TlCu₃Se₂ in No. 12
functional: DFT (PBEsol)
unit cell volume: 450.7 Å³
number of formula units Z: 4

Ga₂Al₄O₉ in No. 165
functional: DFT (r2SCAN)
unit cell volume (Z = 2): 266.4 Å³

Ge₂S₃Se in No. 156
functional: PET-OMAD-S+D3(BJ) (machine-learned potential)
unit cell volume (12 atoms): 224.8 Å³

elpasolite K₂NaCrF₆
functional: hybrid DFT (HSE06)
unit cell volume: 574.9 Å³
number of atoms in the cell: 40
volume per atom: 14.37 Å³